Task: estimate the r2SCAN+U result for trigonal ErCrTeO6 (P-31c).
Answer: avg. Bader vol. (Er) 13.0 Å3, avg. Bader vol. (Cr) 7.7 Å3, avg. Bader vol. (Te) 8.4 Å3 and avg. Bader vol. (O) 13.2 Å3

Task: estimate the r2SCAN meta-GGA result for monoclinic strontium copper vanadium selenide SrCuVSe3 (P21/m).
Answer: avg. Bader vol. (Sr) 19.0 Å3, avg. Bader vol. (Cu) 13.0 Å3, avg. Bader vol. (V) 11.2 Å3 and avg. Bader vol. (Se) 29.8 Å3

Task: estimate the r2SCAN meta-GGA result for monoclinic calcium rhodium zirconium oxide Ca2RhZrO6 (P21/c).
Answer: avg. Bader vol. (Ca) 11.6 Å3, avg. Bader vol. (Rh) 10.7 Å3, avg. Bader vol. (Zr) 9.8 Å3 and avg. Bader vol. (O) 12.9 Å3

Q: What does r2SCAN meta-GGA give for SrPtIn3 (I4mm)?
A: The avg. Bader vol. (Sr) is 20.7 Å3, the avg. Bader vol. (Pt) is 30.0 Å3 and the avg. Bader vol. (In) is 25.9 Å3.

Task: estimate the r2SCAN meta-GGA result for orthorhombic lanthanum titanium nitride La3TiN4 (Pmn21).
Answer: avg. Bader vol. (La) 22.9 Å3, avg. Bader vol. (Ti) 9.2 Å3 and avg. Bader vol. (N) 17.9 Å3

Task: estimate the r2SCAN meta-GGA result for monoclinic Sc-Pt-Ga compound Sc4Pt2Ga5 (P2/m).
Answer: avg. Bader vol. (Sc) 11.3 Å3, avg. Bader vol. (Pt) 23.6 Å3 and avg. Bader vol. (Ga) 21.7 Å3

Q: What does r2SCAN+rVV10 give for monoclinic thallium protactinium sulfide Tl5PaS5 (C2/m)?
A: The avg. Bader vol. (Tl) is 31.9 Å3, the avg. Bader vol. (Pa) is 19.2 Å3 and the avg. Bader vol. (S) is 28.0 Å3.

Q: What does r2SCAN meta-GGA give for tetragonal Ba-Mg-In compound Ba2Mg5In3 (P-4m2)?
A: The avg. Bader vol. (Ba) is 31.4 Å3, the avg. Bader vol. (Mg) is 24.8 Å3 and the avg. Bader vol. (In) is 39.6 Å3.